Compound	Space group	Case	measured	Theory	Remark	Result
CsCdCO$_{3}$H	P$\bar{6}$m2	-	-	HSE06@PBE	-	calculated band gap 2.27 eV
Pt (platinum)	Fm$\bar{3}$m	ε_[111] = +1%, uniaxial	unstrained Pt (fcc, Fm-3m): resistivity = 11 μΩ cm	DFT-PBEsol	-	phonon-limited resistivity at 300 K 7.9 μΩ cm
Ca2MnPt3	R-3m	-	-	r²SCAN with spin–orbit coupling	-	orbital moments (spins along a, Mn) 0.029 μB
VP$_{3}$O$_{9}$ (vanadium(III) metaphosphate)	P2$_{1}$2$_{1}$2$_{1}$	-	-	r²SCAN+U	-	effective density of valence states at 300 K 8.4e+20 per cm³; distance to the next valence band of its spin 0.00 eV; distance to the valence top of the other spin 1.97 eV
(100) OS$_{2}$Tm$_{2}$ surface	P2$_{1}$/c	outermost layer S, subsurface Tm, from the bulk band edges	-	DFT-r2SCAN	4f levels left out	surface ionization energy 5.39 eV
LaGaSe$_{2}$ (lanthanum gallium selenide)	R$\bar{3}$m	-	-	r²SCAN+rVV10	-	net magnetic moment 0.00 μB/atom
TbFeC2	Amm2	-	-	DFT-r2SCAN	-	states at the Fermi level per eV per atom of its element (Tb 5d) 0.035; states at the Fermi level per eV per atom of its element (Fe 3d) 0.055; states at the Fermi level per eV per atom of its element (C 2p) 0.017
(010) Ag$_{2}$GeTe$_{3}$ surface	Cc	20.0 Å thin film	-	DFT-r2SCAN	-	calculated smallest direct gap 0.340 eV
P2TeSe6	R3	holes	-	r²SCAN with spin–orbit coupling	The undoped crystal's own electrons and holes change the coefficient by 10 μV/K or more up to 10¹⁸ per cm³ at 900 K, and the second set's often at heavier doping and lower temperature too. Those values hang on the gap, and on giving electrons and holes the same relaxation time. r2SCAN usually makes a gap too narrow. HSE06 gives these bands a gap of 1.58 eV	highest power factor over relaxation time (300 K) 16 ×10¹⁰ W/(m K² s); highest power factor over relaxation time (600 K) 31 ×10¹⁰ W/(m K² s); highest power factor over relaxation time (900 K) 35 ×10¹⁰ W/(m K² s)
CaAl$_{4}$O$_{7}$ (monocalcium dialuminate)	Pnma	-	CaAl4O7 (monoclinic, C2/c): density = 2.91 g/cm³	DFT-r2SCAN	-	density 2.57 g/cm³; energy above competing phases 111 meV/atom; cohesive energy 6.24 eV/atom
As$_{3}$BrHg$_{2}$	C2/c	-	-	r²SCAN with spin–orbit coupling	The undoped crystal's own electrons and holes change the coefficient by 10 μV/K or more up to 10¹⁸ per cm³ at 900 K, and the second set's often at heavier doping and lower temperature too. Those values hang on the gap, and on giving electrons and holes the same relaxation time. r2SCAN usually makes a gap too narrow. HSE06 gives these bands a gap of 1.45 eV	undoped conductivity over relaxation time (best conducting, 600 K) 0.00014 ×10¹⁸ per Ω m s; undoped conductivity over relaxation time (best conducting, 900 K) 0.012 ×10¹⁸ per Ω m s; undoped conductivity over relaxation time (second, 600 K) 9.7e-05 ×10¹⁸ per Ω m s; undoped conductivity over relaxation time (second, 900 K) 0.0082 ×10¹⁸ per Ω m s; undoped conductivity over relaxation time (third, 600 K) 7.8e-05 ×10¹⁸ per Ω m s; undoped conductivity over relaxation time (third, 900 K) 0.0075 ×10¹⁸ per Ω m s
NiMnV$_{2}$O$_{7}$ (nickel manganese vanadium oxide)	C2	-	-	r²SCAN+U	-	bulk modulus 117 GPa
Sb$_{2}$Se$_{3}$ (diantimony triselenide)	C2/m	mobile holes (h⁺)	-	HSE06 with spin–orbit coupling	-	highest power factor over relaxation time (with a coefficient of at least 100 microvolt per K, 300 K) 12 ×10¹⁰ W/(m K² s)
BaLaAu$_{2}$ intermetallic	Pmn2$_{1}$	-	-	DFT-r2SCAN	-	quadrupole coupling size (La) 46.6 MHz; highest NQR line (La) 9.98 MHz
Mg$_{3}$Co$_{2}$In$_{7}$ intermetallic	C2/c	-	-	DFT-r2SCAN	-	states at the Fermi level per eV per atom of its element (Co 3d) 0.74; states at the Fermi level per eV per atom of its element (In 5s) 0.062; states at the Fermi level per eV per atom of its element (In 5p) 0.28
Zn$_{3}$As$_{2}$ (trizinc diarsenide)	P4$_{2}$/nmc	-	Zn3As2 (phase not stated): band gap = 0.9 eV	DFT-r2SCAN	-	r2SCAN gap without the coupling 0.23 eV
Tl2Cu2AuBr6	P-1	-	-	r²SCAN+rVV10	-	sizes of spin moments (with spin-orbit coupling, Au) 0.24 μB
Co2B	I4/mcm	-	saturation moment per atom = 0.507 μB (Al2Cu type, bulk magnetic measurements)	B3LYP	-	net magnetic moment 0.96 μB/atom
TlC$_{3}$H$_{2}$Se	P$\bar{1}$	mobile holes (h⁺)	-	r²SCAN with spin–orbit coupling	-	Seebeck coefficient at 300 K (doping 1e+18 per cm³) 582 μV/K; Seebeck coefficient at 300 K (doping 1e+19 per cm³) 385 μV/K; Seebeck coefficient at 300 K (doping 1e+20 per cm³) 198 μV/K; Seebeck coefficient at 300 K (doping 1e+21 per cm³) 52 μV/K
Pb$_{3}$Tb$_{14}$Se$_{24}$ (lead terbium selenide)	C2	-	-	r²SCAN+rVV10	-	formation energy -1.94 eV/atom
Zr3Cu6Ga5	Immm	-	-	DFT-r2SCAN	-	calculated band gap 0.00 eV
Sc$_{7}$Fe$_{2}$Te$_{2}$ (scandium iron telluride)	Imm2	-	-	DFT-r2SCAN	-	volume 21.9 Å³/atom
ordered In0.2Ga0.2Al0.6P	R3m	-	-	optB88-vdW	doubtful: it includes the strain energy of another functional's geometry	formation energy -0.56 eV/atom
Sc$_{4}$Ga$_{2}$O (scandium gallium oxide)	P2$_{1}$/m	-	-	DFT-r2SCAN	-	elastic constant (C44) 56.0 GPa; elastic constant (C55) 43.8 GPa; elastic constant (C66) 31.3 GPa; elastic constant (C15) -31.1 GPa; elastic constant (C25) -4.4 GPa; elastic constant (C35) 31.4 GPa